Simulation summary

formula, functional, theoretical reach of empty surface states into the gap [eV], theoretical reach of filled surface states into the gap [eV], theoretical part of the gap that surface states fill [eV]
cadmium telluride, a search for surface states (r²SCAN+rVV10), 0.00, 0.00, 0.00